| Crystal | Space group | Theory | Result |
|---|---|---|---|
| ordered In0.75Ga0.25N | Pm | PBE | conventional cell volume (8 atoms) 119.6 Å³ |
| GaAlGeO5 | C2/m | HSE06 | conventional cell volume 351.7 Å³; number of formula units Z 4 |